compound; symmetry; theory; remark; result
HfTeS; P-3m1; r²SCAN+rVV10; -; total spin moment 0.00 μB per formula unit
Ag3LaO6; C2/m; r²SCAN+rVV10; -; total magnetic moment per formula unit 0.00 μB
tongbaite (Cr3C2); -; vdW-DF2; -; total magnetic moment 0.00 μB/formula unit
FeCs2BrF6; I4/mmm; HSE; another spin order may be lower; magnetic moment 5.0 μB/formula unit